Calculated properties

DFT-HSE06 gives the ruthenium copper platinum oxide Ru2CuPtO8 in Immm a unit-cell volume of 244.9 Å³, a number of formula units Z of 2 and a volume per atom of 10.20 Å³.
DFT-PBEsol gives alpha-chromic oxide a conventional cell volume (hexagonal axes, 30 atoms) of 279.5 Å³ and a volume per atom of 9.317 Å³.
BEEF-vdW gives Si3C2Sn in P3m1 a conventional cell volume of 186.9 Å³, a number of formula units Z of 2 and a volume per atom of 15.57 Å³.
PET-OMAD-S (machine-learned potential) predicts that the lead cadmium tin selenide Pb2Cd3SnSe6 in P3m1 has a unit-cell volume (12 atoms) of 298.6 Å³.
DFT-r2SCAN gives Ruddlesden-Popper Ba2ZrO4 in I4/mmm a unit cell volume (14 atoms) of 237.2 Å³.
DFT-r2SCAN gives the magnesium vanadium molybdenum nitride MgVMo3N6 in P-31m a volume of the conventional unit cell (22 atoms) of 223.3 Å³ and a volume per atom of 10.15 Å³.
DFT-r2SCAN predicts that ordered Ba0.25Sr0.375Ca0.375 in R32 has a volume of the conventional unit cell (hexagonal axes) of 1334 Å³, a number of atoms in the cell of 24 and a volume per atom of 55.60 Å³.
PET-OMat-S (machine-learned potential) predicts that the Li-Ir-Al compound LiIrAl2 in Fm-3m has a unit cell volume of 220.0 Å³, a number of atoms in the cell of 16 and a volume per atom of 13.75 Å³.
DFT-r2SCAN gives the lutetium aluminum oxide Lu3AlO6 in R-3 a unit cell volume (hexagonal axes, 60 atoms) of 741.6 Å³ and a volume per atom of 12.36 Å³.
DFT-r2SCAN gives In(SeO3)Br in Pnma a cell volume V (Z = 4) of 431.3 Å³.
PET-OMAD-S (machine-learned potential) gives the strontium gold phosphide Sr2AuP in R3m a unit-cell volume (hexagonal axes) of 363.6 Å³, a number of formula units Z of 3 and a volume per atom of 30.30 Å³.
DFT-r2SCAN gives the yttrium oxide Y3O in R-3c a cell volume (hexagonal axes, Z = 6) of 559.2 Å³.
r2SCAN+rVV10 predicts that C18H12N2O4Zn in P-1 has a unit cell volume (Z = 2) of 796.2 Å³.
BLYP gives the Ca-Zn compound CaZn in Pm-3m a unit-cell volume (Z = 1) of 50.73 Å³.
DFT-r2SCAN predicts that ScZnSb2 in Cm has a unit cell volume of 180.6 Å³ and a number of atoms in the cell of 8.
DFT-PBE gives the gallium copper indium oxide GaCu2InO4 in P-3m1 a unit cell volume (8 atoms) of 102.4 Å³ and a volume per atom of 12.80 Å³.